Li$_2$MnO$_2$F [#2]
functional: r2SCAN+U shifted to the HSE06 gap
principal index of refraction at λ = 589 nm with vibration direction 44° from c: 1.73
principal index of refraction at λ = 589 nm with vibration direction 46° from c: 1.91
n(589 nm) at 6° from the a axis: 2.05